orthorhombic InAl₅As₆ [Pmm2, #25] by DFT-PBEsol → unit cell volume 283.5 Å³, number of formula units Z 1
hexagonal Y₂Co₃Ge [P6₃/mmc, #194] by DFT-PBEsol → volume of the unit cell (12 atoms) 181.1 Å³
PuNiC2 [Amm2] by DFT-r2SCAN → conventional cell volume 101.5 Å³, number of formula units Z 2
rock-salt TaC [Fm-3m] by r²SCAN+D3 → conventional cell volume 88.00 Å³, number of atoms in the cell 8, volume per atom 11.00 Å³
orthorhombic Ba₂InSbSe₅ [Cmc2₁, #36] by vdW-DF2 → conventional cell volume (36 atoms) 1210 Å³
MoRh6Si [P4/mmm] by DFT-PBEsol → volume of the conventional unit cell (8 atoms) 107.8 Å³
ZnHg3STe3 [R3m] by DFT-PBEsol → conventional cell volume (hexagonal axes, 24 atoms) 734.4 Å³
monoclinic Sc₃CoSi₃ [C2/m, #12] by DFT-r2SCAN → unit cell volume 465.4 Å³, number of atoms in the cell 28, volume per atom 16.62 Å³
cubic Zr₄Cu₃Ni₅Sn₄ [P-43m, #215] by r²SCAN+rVV10 → unit cell volume (Z = 1) 248.8 Å³
PdZn3 [Pm-3m] by DFT-r2SCAN → unit-cell volume (Z = 1) 55.69 Å³
Rb2TeI6 [Fm-3m] by r²SCANh → unit-cell volume (Z = 4) 1623 Å³
rhombohedral In₂PSb [R-3m, #166] by PET-OMat-S (machine-learned potential) → volume of the conventional unit cell (hexagonal axes) 301.7 Å³, number of formula units Z 3, volume per atom 25.14 Å³
orthorhombic Na₂GeO₃ [Cmc2₁, #36] by DFT-PBE → conventional cell volume (24 atoms) 346.6 Å³
YGe2Si6O [R-3m] by DFT-r2SCAN → unit cell volume (hexagonal axes, Z = 6) 1178 Å³
monoclinic Pu(SeO₃)₂ [P2₁/c, #14] by DFT-r2SCAN → unit-cell volume (Z = 4) 527.4 Å³, volume per atom 14.65 Å³
orthorhombic Ce₂Ru₂In₃ [Pnma, #62] by DFT-r2SCAN → conventional cell volume (Z = 4) 627.5 Å³
orthorhombic Eu₂CrMnBi₄ [Imm2, #44] by DFT-r2SCAN → conventional cell volume 456.8 Å³, number of formula units Z 2
trigonal Au₂CuInSn [P3m1, #156] by DFT-r2SCAN → volume of the unit cell 99.64 Å³, number of atoms in the cell 5
monoclinic Lu₂OIBr [C2/m, #12] by rev-vdW-DF2 → cell volume (20 atoms) 514.0 Å³, volume per atom 25.70 Å³
orthorhombic SrPdSn₂ [Cmcm, #63] by DFT-r2SCAN → cell volume V (16 atoms) 407.8 Å³
BaSrBi2 [Pmma] by DFT-r2SCAN → volume of the conventional unit cell 342.6 Å³, number of formula units Z 2
NaPb4S5 [I4/m] by r²SCAN+rVV10 → unit-cell volume (20 atoms) 495.8 Å³
rhombohedral HfTa₃O₈ [R-3, #148] by DFT-PBEsol → cell volume (hexagonal axes, Z = 3) 388.4 Å³
tetragonal InAs [P4/nmm, #129] by DFT-PBE → unit cell volume 100.6 Å³, number of formula units Z 2
SiSe2 [P3121] by RPBE → volume of the unit cell (Z = 3) 255.5 Å³
rhombohedral InGa₄PAs₄ [R3m, #160] by DFT-r2SCAN → unit cell volume (hexagonal axes) 700.6 Å³, number of formula units Z 3
monoclinic NaSrCuC₄ [Cm, #8] by DFT-r2SCAN → volume of the unit cell (14 atoms) 236.9 Å³
trigonal Ti₅MoAl₂C₄ [P3m1, #156] by DFT-PBEsol → conventional cell volume 147.4 Å³, number of atoms in the cell 12
trigonal Li₂HfP₂ [P-3m1, #164] by r²SCAN+rVV10 → cell volume V (5 atoms) 83.10 Å³, volume per atom 16.62 Å³
trigonal CdHgSe₂ [P3m1, #156] by PET-OMat-S (machine-learned potential) → unit cell volume 121.5 Å³, number of formula units Z 1
tetragonal MnCo₂Al [P4/mmm, #123] by DFT-r2SCAN → unit-cell volume 182.0 Å³, number of atoms in the cell 16, volume per atom 11.38 Å³
rhombohedral Ca₄ZrTi₃O₁₂ [R3, #146] by DFT-r2SCAN → volume of the conventional unit cell (hexagonal axes) 709.8 Å³, number of formula units Z 3